First-principles data

a-IGTO (In:Sn:Ga = 75:15:10) | r2SCAN+rVV10 (remark: a learned potential made the glass) | phonon entropy at 300 K 2.61 k_B per atom | zero-point energy 62.4 meV atom⁻¹
CuNi5Sb2 (I4/mmm) | PBEsol+DMFT | Sommerfeld parameter γ 28.976 mJ/(mol K²)
monoclinic Y15HfO24 (C2) | r2SCAN meta-GGA | energy above hull (E_hull) 27 meV atom⁻¹ | cohesive energy per atom 7.23 eV per atom | density of states at the Fermi level 0.11 per eV per atom | bare linear specific-heat coefficient γ_b 10.4 mJ/(mol K²) | density 5.32 g cm⁻³ | formation energy E_f calculated with spin–orbit coupling (SOC) -3.820 eV per atom
hexagonal Sr5Pu3O12 (P-62m) | r2SCAN meta-GGA | energy above hull (E_hull) 1 meV atom⁻¹ | cohesive energy per atom 5.87 eV per atom | density of states at the Fermi level 0.11 per eV per atom | bare linear specific-heat coefficient γ_b 5.2 mJ/(mol K²) | density 7.19 g cm⁻³ | formation energy E_f calculated with spin–orbit coupling (SOC) -3.274 eV per atom
KAgSe (Cmcm), element: Ag | r2SCAN+rVV10, harmonic | upper edge divided by lower edge of the lowest-frequency gap in the r2SCAN phonon spectrum (set to 1 without a gap) 1.18 | vibrational zero-point energy at the r²SCAN level 20.3 meV atom⁻¹ | vibrational entropy S_vib at 298 K (r2SCAN) 137.4 J/(mol K) | r2SCAN Ag-projected mean phonon frequency ⟨ω⟩ 88 cm⁻¹ | average Ag force constant (r2SCAN+vdW) 84 N/m | one-dimensional root-mean-square displacement of silver at 0 K from r2SCAN 0.0534 Å
CeCu2In (Fm-3m) | r2SCAN meta-GGA | S_vib at 50 K 28.0 J/(mol K) | S_vib at 100 K 74.8 J/(mol K) | S_vib at 200 K 136.8 J/(mol K) | S_vib at 298 K 175.2 J/(mol K) | S_vib at 600 K 244.4 J/(mol K) | S_vib at 1000 K 294.8 J/(mol K)
Sr2HfZrP4 (P2/m) | r2SCAN meta-GGA | energy above hull (E_hull) 0.0 meV atom⁻¹ | cohesive energy per atom 5.06 eV per atom | density of states at the Fermi level 0.10 per eV per atom | bare linear specific-heat coefficient γ_b 1.76 mJ/(mol K²) | density 5.15 g cm⁻³ | formation energy E_f calculated with spin–orbit coupling (SOC) -1.415 eV per atom
orthorhombic Rh5CuGa6 (Immm) | r2SCAN meta-GGA | energy above hull (E_hull) 50 meV atom⁻¹ | cohesive energy per atom 4.60 eV per atom | density of states at the Fermi level 0.37 per eV per atom | bare linear specific-heat coefficient γ_b 10.4 mJ/(mol K²) | density 10.2 g cm⁻³